We ran r²SCAN on WCr₂Si₆ in C222 and found that its E_hull is 57 meV/atom, its atomisation energy per atom is 5.00 eV atom⁻¹, its density ρ is 6.87 g/cm3 and its formation enthalpy with spin-orbit coupling is -0.218 eV atom⁻¹.
We ran r²SCAN on Zn₂(HPO₃)₂·5H₂O in P1̄ and found that its E_hull is 10 meV/atom, its atomisation energy per atom is 3.91 eV atom⁻¹ and its density ρ is 2.38 g/cm3.
We ran r²SCAN on Li₂InAlF₆ in Imm2 and found that its E_hull is 57 meV/atom, its atomisation energy per atom is 4.59 eV atom⁻¹ and its density ρ is 3.49 g/cm3.
We ran r2SCAN+U on Pr3Fe5O12 in Ia-3d (remark: 4f levels left out) and found that its E_hull is 9 meV/atom, its density ρ is 5.80 g/cm3 and its total mag. moment w/o 4f contribution is 5 μB per formula unit.
We ran r2SCAN+rVV10 on Rb₂TaBr₄F₂ in C2/m and found that its E_hull is 16 meV/atom, its atomisation energy per atom is 4.11 eV atom⁻¹, its density ρ is 4.57 g/cm3 and its formation enthalpy with spin-orbit coupling is -2.138 eV atom⁻¹.
We ran r²SCAN on CsS₂IO₈ in C2/m and found that its E_hull is 0.0 meV/atom, its atomisation energy per atom is 3.83 eV atom⁻¹, its density ρ is 3.31 g/cm3 and its formation enthalpy with spin-orbit coupling is -1.286 eV atom⁻¹.
When In3TeI7 in P3m1 is calculated with r2SCAN+rVV10, the E_hull is 18 meV/atom, the atomisation energy per atom is 2.45 eV atom⁻¹, the density ρ is 5.48 g/cm3 and the formation enthalpy with spin-orbit coupling is -0.566 eV atom⁻¹.
When Y(ClO₄)₃ in P6₃/m is calculated with r²SCAN, the E_hull is 104 meV/atom, the atomisation energy per atom is 3.21 eV atom⁻¹ and the density ρ is 2.97 g/cm3.
We ran r2SCAN+rVV10 on BaAc2I8 in C2/m and found that its E_hull is 62 meV/atom, its atomisation energy per atom is 3.81 eV atom⁻¹, its density ρ is 5.49 g/cm3 and its formation enthalpy with spin-orbit coupling is -1.831 eV atom⁻¹.
When CsCo2PuCl8 in R32 is calculated with r2SCAN+U+rVV10, the E_hull is 98 meV/atom, the density ρ is 3.84 g/cm3 and the formation enthalpy with spin-orbit coupling is -1.635 eV atom⁻¹.
We ran r²SCAN on K4BiPu3O12 in I4/mmm and found that its E_hull is 27 meV/atom, its atomisation energy per atom is 4.90 eV atom⁻¹, its density ρ is 6.77 g/cm3 and its formation enthalpy with spin-orbit coupling is -2.463 eV atom⁻¹.
We ran r2SCAN+rVV10 on KDy(C2O4)(SO4)·H2O in P21/c (remark: 4f levels left out) and found that its E_hull is 14 meV/atom and its density ρ is 3.68 g/cm3.